DFT results

compound & space group & case & method & HSE06 electron DOS mass [m_0] \\
\hline
orthorhombic CaTiO$_3$ & Pnma & carriers: electrons & HSE06 with spin-orbit coupling where it matters, at 300 K & 1.29 \\
TlInO2(OH)2 & Pm & - & HSE06 with spin-orbit coupling where it matters, at 300 K & 0.24 \\
InSbS$_3$ & Pnma & carriers: electrons & HSE06 with spin-orbit coupling where it matters, at 300 K & 0.96 \\
BaGe$_2$ & Pnma & - & HSE06 with spin-orbit coupling where it matters, at 300 K & 0.78 \\